Calculated properties

BaCu8As4 in I4/m was studied in GGA-PBEsol, where its superconducting temperature at other mu star (0.10) equals 0.13 K and its superconducting temperature at other mu star (0.16) equals 0.00 K. Within r²SCAN, orthorhombic Ga2Sr2BaGe2 in Immm is found to have a superconducting temperature at other mu star (0.10) of 0.65 K and a superconducting temperature at other mu star (0.16) of 0.11 K.